Simulation summary

Crystal & Symmetry & Functional & Result \\
\hline
Ge1 Mg1 O6 Si1 Zn1 & #146 & rigid-ion Morse (force field) & unit cell volume (hexagonal axes, 30 atoms) 284.3 Å³ \\
As2 Ca2 In1 Li1 Te1 & #12 & r2SCAN+rVV10 & unit cell volume 709.5 Å³; number of formula units Z 4; volume per atom 25.34 Å³ \\